Computed values

* Sc₃Ag₄Ga₂ [C2/m]: DFT-r2SCAN (ρλ)_max (worst transport axis) 21.0 ×10⁻¹⁶ Ω m²
* Pd₃Bi [I4/mmm]: DFT-r2SCAN (ρλ)_max (worst transport axis) 18.4 ×10⁻¹⁶ Ω m²
* Ba₂Pt₄Sn₃Bi [P-4m2]: DFT-r2SCAN (ρλ)_max (worst transport axis) 65.7 ×10⁻¹⁶ Ω m²
* Y₄Ag₂In₅ [P2/m]: DFT-r2SCAN (ρλ)_max (worst transport axis) 22.9 ×10⁻¹⁶ Ω m²
* La₂Ag₃Ga [Pmm2]: DFT-r2SCAN (ρλ)_max (worst transport axis) 22.1 ×10⁻¹⁶ Ω m²
* Zr2ZnP [P21/m]: DFT-r2SCAN (ρλ)_max (worst transport axis) 43.2 ×10⁻¹⁶ Ω m²
* Sr₂YScS₄ [P2/m]: DFT-r2SCAN (ρλ)_max (worst transport axis) 24.3 ×10⁻¹⁶ Ω m²
* Ta₃VCr₈ [P3m1]: DFT-r2SCAN (ρλ)_max (worst transport axis) 15.0 ×10⁻¹⁶ Ω m²
* V₄Mo₃Sn [P4/mmm]: DFT-r2SCAN (ρλ)_max (worst transport axis) 24.2 ×10⁻¹⁶ Ω m²
* La₂Ru₃ [Cmce]: DFT-r2SCAN (ρλ)_max (worst transport axis) 140 ×10⁻¹⁶ Ω m²
* Ta₂NbZn [P4/mmm]: DFT-r2SCAN (ρλ)_max (worst transport axis) 10.6 ×10⁻¹⁶ Ω m²
* AgSn₅Te₆ [C2/m]: r2SCAN+rVV10 (ρλ)_max (worst transport axis) 34.2 ×10⁻¹⁶ Ω m²
* Fe2Rh9Cu [P4/mmm]: DFT-r2SCAN (ρλ)_max (worst transport axis) 13.2 ×10⁻¹⁶ Ω m²
* SrAg3Zn2 [Cmcm]: DFT-r2SCAN (ρλ)_max (worst transport axis) 27.3 ×10⁻¹⁶ Ω m²
* Zr₆MoCo₅ [Cmmm]: DFT-r2SCAN (ρλ)_max (worst transport axis) 14.9 ×10⁻¹⁶ Ω m², spin polarization of the current 2 %
* MgVPd₁₄ [P4/mmm]: DFT-r2SCAN (ρλ)_max (worst transport axis) 14.2 ×10⁻¹⁶ Ω m², spin polarization of the current -9 %
* Fe₃Al₄ [I4/mmm]: DFT-r2SCAN (ρλ)_max (worst transport axis) 20.5 ×10⁻¹⁶ Ω m², spin polarization of the current 48 %
* Sc2FeRu3 [R-3m]: DFT-r2SCAN (ρλ)_max (worst transport axis) 15.8 ×10⁻¹⁶ Ω m², spin polarization of the current -5 %
* Ir₂ZnIn₂ [C2/c]: DFT-r2SCAN (ρλ)_max (worst transport axis) 33.9 ×10⁻¹⁶ Ω m²
* ZrHg₂In [P4/mmm]: DFT-r2SCAN (ρλ)_max (worst transport axis) 20.6 ×10⁻¹⁶ Ω m²
* ScMn₂CP [Cmcm]: DFT-r2SCAN (ρλ)_max (worst transport axis) 174 ×10⁻¹⁶ Ω m²
* TbIrSi [Pnma]: DFT-r2SCAN (ρλ)_max (worst transport axis) 31.6 ×10⁻¹⁶ Ω m²
* Bi3Sb2 [Cm]: r2SCAN+rVV10 (ρλ)_max (worst transport axis) 523 ×10⁻¹⁶ Ω m²
* NbNiS₂ [P2₁/c]: r2SCAN+rVV10 (ρλ)_max (worst transport axis) 728 ×10⁻¹⁶ Ω m²